First-principles data

Calculations on Sr2CaRh4As3 (P-4m2) with r2SCAN yield an electrons per atom (filled shells, Rh 4d) of 8.6, a band centre from the Fermi level (filled shells, Rh 4d) of -2.41 eV, an electrons per atom (filled shells, As 4s) of 1.6, a band centre from the Fermi level (filled shells, As 4s) of -11.64 eV, an electrons per atom (filled shells, As 4p) of 3.9 and a band centre from the Fermi level (filled shells, As 4p) of -3.87 eV.

With r2SCAN, we obtain for Sr4Cu3Ag (Pmm2) an electrons per atom (filled shells, Cu 3d) of 9.9, a band centre from the Fermi level (filled shells, Cu 3d) of -2.84 eV, an electrons per atom (filled shells, Ag 4d) of 9.9 and a band centre from the Fermi level (filled shells, Ag 4d) of -5.22 eV.

With r2SCAN, we obtain for Ti4CuC2S (P-6m2) an electrons per atom (filled shells, S 3p) of 4.6 and a band centre from the Fermi level (filled shells, S 3p) of -5.18 eV.

With r2SCAN, we obtain for LaSc3Al8 (P3m1) an electrons per atom (filled shells, Al 3p) of 2.3 and a band centre from the Fermi level (filled shells, Al 3p) of -3.27 eV.

With r2SCAN, we obtain for LaMg5Zn2 (Immm) an electrons per atom (filled shells, La 5d) of 2.9, a band centre from the Fermi level (filled shells, La 5d) of -1.36 eV, an electrons per atom (filled shells, La 4f) of 0.1, a band centre from the Fermi level (filled shells, La 4f) of -0.96 eV, an electrons per atom (filled shells, Zn 3d) of 10 and a band centre from the Fermi level (filled shells, Zn 3d) of -7.39 eV.

Calculations on K2TlNiF6 (R-3) with r2SCAN+U yield an electrons per atom (filled shells, Ni 3d) of 8.1, a band centre from the valence band top (filled shells, Ni 3d) of -2.72 eV, an electrons per atom (filled shells, F 2p) of 5.7 and a band centre from the valence band top (filled shells, F 2p) of -3.75 eV.

With r2SCAN, we obtain for Dy2ReB6 (Pbam) an electrons per atom (filled shells, Dy 5d) of 2.1, a band centre from the Fermi level (filled shells, Dy 5d) of -3.44 eV, an electrons per atom (filled shells, Re 5d) of 5.7, a band centre from the Fermi level (filled shells, Re 5d) of -2.49 eV, an electrons per atom (filled shells, B 2p) of 2.4 and a band centre from the Fermi level (filled shells, B 2p) of -3.82 eV.

With r2SCAN+rVV10, we obtain for C11H12O5N2 (P1) an electrons per atom (filled shells, C 2p) of 2.7, a band centre from the valence band top (filled shells, C 2p) of -4.70 eV, an electrons per atom (filled shells, H 1s) of 0.6, a band centre from the valence band top (filled shells, H 1s) of -5.04 eV, an electrons per atom (filled shells, O 2p) of 4.5 and a band centre from the valence band top (filled shells, O 2p) of -3.34 eV.

Calculations on Ba2YFe3O8 (P4/mmm) with r2SCAN+U yield an electrons per atom (filled shells, O 2p) of 5.2 and a band centre from the valence band top (filled shells, O 2p) of -3.20 eV.

Calculations on SrAuGa2Ge (Imm2) with r2SCAN yield an electrons per atom (filled shells, Ge 4s) of 1.5, a band centre from the Fermi level (filled shells, Ge 4s) of -8.23 eV, an electrons per atom (filled shells, Ge 4p) of 2.9 and a band centre from the Fermi level (filled shells, Ge 4p) of -3.24 eV.

Calculations on Sc2Co3Ga9 (C2/c) with r2SCAN yield an electrons per atom (filled shells, Sc 3d) of 2.0, a band centre from the Fermi level (filled shells, Sc 3d) of -2.14 eV, an electrons per atom (filled shells, Co 3d) of 8.0, a band centre from the Fermi level (filled shells, Co 3d) of -1.54 eV, an electrons per atom (filled shells, Ga 4s) of 1.0 and a band centre from the Fermi level (filled shells, Ga 4s) of -6.75 eV.

With r2SCAN+U, we obtain for AgCuO2 (C2) an electrons per atom (filled shells, Ag 4d) of 9.4, a band centre from the valence band top (filled shells, Ag 4d) of -3.97 eV, an electrons per atom (filled shells, Cu 3d) of 9.2, a band centre from the valence band top (filled shells, Cu 3d) of -4.31 eV, an electrons per atom (filled shells, O 2p) of 5.1 and a band centre from the valence band top (filled shells, O 2p) of -4.02 eV.